Computed values

DFT-HSE06 gives a configurationally random alloy of IrSb0.75As2.25 in #204 a theoretical band gap bowing parameter of 1.07 eV.